{"formula": "SrCaAl2", "sg": "Amm2", "xc": "r2SCAN", "energy above the hull (EAH) [meV/atom]": 54, "cohesive energy E_c [eV atom⁻¹]": 2.99, "Fermi-level density of states [per eV per atom]": 0.64, "unrenormalised electronic heat capacity coefficient [mJ/(mol K²)]": 6.04, "density ρ [g/cm3]": 2.40}
{"formula": "monoclinic Ca2AuSi2", "sg": "C2/m", "xc": "r2SCAN", "energy above the hull (EAH) [meV/atom]": 18, "cohesive energy E_c [eV atom⁻¹]": 4.07, "Fermi-level density of states [per eV per atom]": 0.32, "unrenormalised electronic heat capacity coefficient [mJ/(mol K²)]": 3.80, "density ρ [g/cm3]": 4.96, "E_form (SOC) [eV atom⁻¹]": -0.701}
{"formula": "rhombohedral BaPtCuZn", "sg": "R3m", "xc": "r2SCAN", "energy above the hull (EAH) [meV/atom]": 33, "cohesive energy E_c [eV atom⁻¹]": 3.79, "Fermi-level density of states [per eV per atom]": 0.40, "unrenormalised electronic heat capacity coefficient [mJ/(mol K²)]": 3.80, "density ρ [g/cm3]": 8.31, "E_form (SOC) [eV atom⁻¹]": -0.501}
{"formula": "hexagonal TiPtIn", "sg": "P-62m", "xc": "r2SCAN", "energy above the hull (EAH) [meV/atom]": 57, "cohesive energy E_c [eV atom⁻¹]": 4.94, "Fermi-level density of states [per eV per atom]": 0.21, "unrenormalised electronic heat capacity coefficient [mJ/(mol K²)]": 1.44, "density ρ [g/cm3]": 11.26, "E_form (SOC) [eV atom⁻¹]": -0.680}
{"formula": "monoclinic Ca5Ir2Zn5", "sg": "C2/m", "xc": "r2SCAN", "energy above the hull (EAH) [meV/atom]": 79, "cohesive energy E_c [eV atom⁻¹]": 3.00, "Fermi-level density of states [per eV per atom]": 0.46, "unrenormalised electronic heat capacity coefficient [mJ/(mol K²)]": 13.0, "density ρ [g/cm3]": 5.41, "E_form (SOC) [eV atom⁻¹]": -0.316}
{"formula": "RuIrGa2", "sg": "P4/mmm", "xc": "r2SCAN", "energy above the hull (EAH) [meV/atom]": 27, "cohesive energy E_c [eV atom⁻¹]": 5.21, "Fermi-level density of states [per eV per atom]": 0.33, "unrenormalised electronic heat capacity coefficient [mJ/(mol K²)]": 3.08, "density ρ [g/cm3]": 13.21, "E_form (SOC) [eV atom⁻¹]": -0.418}
{"formula": "tetragonal SrPt2Sb2", "sg": "I4/mmm", "xc": "r2SCAN", "energy above the hull (EAH) [meV/atom]": 100, "cohesive energy E_c [eV atom⁻¹]": 4.40, "Fermi-level density of states [per eV per atom]": 0.36, "unrenormalised electronic heat capacity coefficient [mJ/(mol K²)]": 4.30, "density ρ [g/cm3]": 9.92, "E_form (SOC) [eV atom⁻¹]": -0.709, "experimental value": "SrPt2Sb2 (possible derivative of CaBe2Ge2 type, structure unresolved): Sommerfeld coefficient 9.2 mJ/(mol K²) (polycrystal, specific heat)"}
{"formula": "triclinic C22H12Br4FeO2S16", "sg": "P1", "xc": "r2SCAN+rVV10", "energy above the hull (EAH) [meV/atom]": 229, "cohesive energy E_c [eV atom⁻¹]": 4.61, "Fermi-level density of states [per eV per atom]": 0.11, "unrenormalised electronic heat capacity coefficient [mJ/(mol K²)]": 15.4, "density ρ [g/cm3]": 2.23}
{"formula": "Ce3Pm4YN8", "sg": "R-3m", "xc": "r2SCAN", "energy above the hull (EAH) [meV/atom]": 6, "Fermi-level density of states [per eV per atom]": 0.44, "unrenormalised electronic heat capacity coefficient [mJ/(mol K²)]": 16.6, "density ρ [g/cm3]": 7.70, "net magnetic moment excluding Pm 4f moments [μB per formula unit]": 0.00}
{"formula": "hexagonal SmCrGe3", "sg": "P63/mmc", "xc": "r2SCAN", "energy above the hull (EAH) [meV/atom]": 60, "Fermi-level density of states [per eV per atom]": 0.23, "unrenormalised electronic heat capacity coefficient [mJ/(mol K²)]": 2.65, "density ρ [g/cm3]": 7.39, "M_tot (excl. 4f) [μB per formula unit]": 0.00}
{"formula": "NiRhPdSn", "sg": "I-4m2", "xc": "r2SCAN", "energy above the hull (EAH) [meV/atom]": 55, "cohesive energy E_c [eV atom⁻¹]": 4.66, "Fermi-level density of states [per eV per atom]": 0.65, "unrenormalised electronic heat capacity coefficient [mJ/(mol K²)]": 6.12, "density ρ [g/cm3]": 10.88, "E_form (SOC) [eV atom⁻¹]": -0.289}
{"formula": "cubic YAu2Cd", "sg": "Fm-3m", "xc": "r2SCAN", "energy above the hull (EAH) [meV/atom]": 0.0, "cohesive energy E_c [eV atom⁻¹]": 3.73, "Fermi-level density of states [per eV per atom]": 0.48, "unrenormalised electronic heat capacity coefficient [mJ/(mol K²)]": 4.56, "density ρ [g/cm3]": 11.89, "E_form (SOC) [eV atom⁻¹]": -0.727}